Simulation summary

* monoclinic CdMnSe2 (Pm): r²SCAN volume of the conventional unit cell (4 atoms) 108.0 Å³
* orthorhombic FeCo7 (Fmmm): r²SCAN volume of the conventional unit cell (Z = 4) 350.4 Å³
* trigonal TiZrS2Se2 (P-3m1): rVV10 volume of the conventional unit cell 135.9 Å³, number of formula units Z 1
* trigonal SrMnPtO6 (P312): r²SCAN volume of the conventional unit cell 119.8 Å³, number of formula units Z 1
* trigonal Te (P3121): GGA-PBE volume of the conventional unit cell 105.1 Å³, number of atoms in the cell 3
* tetragonal BaCuPSe4 (I-4): PBEsol+D3(BJ) volume of the conventional unit cell (Z = 2) 380.2 Å³
* monoclinic Cd3Zn2Te5 (Cm): GGA-PBEsol volume of the conventional unit cell 625.5 Å³, number of formula units Z 2, volume per atom 31.27 Å³
* monoclinic CsCoAsCl6 (C2): r²SCAN+U+rVV10 volume of the conventional unit cell (Z = 2) 551.0 Å³
* rhombohedral CrF3 (R-3c): HSE volume of the conventional unit cell (hexagonal axes) 294.1 Å³, number of atoms in the cell 24
* orthorhombic BaSrPt2Sn6 (Amm2): HSE volume of the conventional unit cell 530.8 Å³, number of formula units Z 2
* B4 MgSe: r²SCAN+rVV10 volume of the conventional unit cell 104.2 Å³, number of atoms in the cell 4
* tetragonal In3GaSe4 (I-42m): PW91 volume of the conventional unit cell 443.7 Å³, number of formula units Z 2